First-principles data

Rb<sub>2</sub>MnIr<sub>3</sub>O<sub>12</sub> (R-3m, rhombohedral) / r2SCAN / cohesive energy with SOC 4.40 eV per atom
Li<sub>2</sub>HfS<sub>3</sub> (C2/c, monoclinic) / r2SCAN / cohesive energy with SOC 4.71 eV per atom
TaP<sub>2</sub>O<sub>7</sub> (Pa-3, cubic) / r2SCAN / cohesive energy with SOC 5.89 eV per atom
MgIrO4 (P21/c) / r2SCAN / cohesive energy with SOC 4.72 eV per atom
Y<sub>2</sub>WO<sub>6</sub> (P2<sub>1</sub>2<sub>1</sub>2<sub>1</sub>, orthorhombic) / r2SCAN / cohesive energy with SOC 6.94 eV per atom